| compound | space group | theory | remark | total spin moment per formula unit [μB] |
|---|---|---|---|---|
| Rb3Fe(PO4)2 | C2/m | r²SCAN+U | - | 0.00 |
| D019 ZrNi3 | P63/mmc, no. 194 | r2SCAN meta-GGA | - | 0.00 |
| NbCo2Ir | Fm-3m, no. 225 | DFT-LDA | another spin order may be lower | 1.61 |
| NaHoS2 | R-3m, no. 166 | vdW-DF-cx+U | not the ground state | 4.0 |
| CuCrZrSe4 | Imma, no. 74 | r2SCAN meta-GGA | - | 0.00 |
| LaAuO3 | P2/c, no. 13 | HSE06 hybrid DFT | - | 0.00 |
| RuTiTaO6 | P42nm, no. 102 | PBEsol+SOC | another spin order may be lower | 0.99 |
| Mg16MnCo15Ge16 | I-42m | r2SCAN meta-GGA | the magnetic order is undecided | 1.74 |
| Fe2S3 | Cc | r2SCAN meta-GGA | - | 0.00 |
| TaNF2 | Pbca, no. 61 | r²SCAN+rVV10 | - | 0.00 |
| HgCd3As2I3 | Pa-3, no. 205 | HSE06 hybrid DFT | - | 0.00 |
| ThCo2 | Cmmm, no. 65 | r2SCAN meta-GGA | - | 0.00 |